Q: What does r2SCAN give for alpha-molybdenum monoboride?
A: The N(E) within ~0.2 eV of E_F is 0.314 states/eV per atom.

Task: estimate the r2SCAN result for HfIr₆Ta (P4/mmm).
Answer: formation energy -0.81 eV atom⁻¹

Task: estimate the r2SCAN result for BN (P-6m2) (-1.5% biaxial strain in the (0001) plane) (remark: doubtful).
Answer: m_h* (harmonic average over directions) 0.928 mₑ

Q: What does PBE give for Ba4Hg3 (I-43d)?
A: The formation energy is -0.41 eV atom⁻¹.

Task: estimate the PBEsol+DMFT at 600 K, paramagnetic result for Mn₃O₈Ti₃ (P2₁/c) (double counting: following, kelvin: 600).
Answer: paramagnetic DFT+DMFT gap 0.8 eV, maximum persistent local magnetic moment along one axis in the paramagnetic state (DMFT) 4.8 μ_B and largest instantaneous local magnetic moment along one axis from DMFT 4.84 μ_B

Q: What does r²SCAN+U give for Cl₆NaTl₃V (R-3m)?
A: The volumetric mass density is 4.50 g/cm3 and the ΔE vs. competing phases is 47 meV/atom.

Task: estimate the r2SCAN result for C₃N₅Na₅ (I4mm).
Answer: net magnetization 0.00 μ_B/atom

Q: What does r²SCAN+rVV10, from the optical spectrum give for Ba₂N (dibarium nitride) (R-3m)?
A: The plasma frequency of the conduction electrons is 2.15 eV.

Measurements on RbCl (Fm-3m) find a bulk modulus of 16.22 GPa (rock salt, single crystal, from stiffness constants).
Task: estimate the PBE+D3(BJ) result for B1 rubidium chloride.
Answer: bulk modulus 16 GPa

Task: estimate the EAM (force field) result for TaZr (P-3m1) (remark: doubtful: it relaxed to a cell whose proportions differ from the given one's by over 8%).
Answer: lowest optical phonon frequency at Γ (imaginary shown as negative) 46.05 cm-1

Q: What does PBEsol give for LaAuGa (P63/mmc)?
A: The bulk modulus is 80 GPa.

Q: What does TPSS give for Al3PN2 (P3m1)?
A: The formation energy is -0.89 eV atom⁻¹.